Computed values

W2SnMoS8 (space group #25); GFN1-xTB (tight binding); unit cell volume 210.7 Å³; number of formula units Z 1; volume per atom 17.56 Å³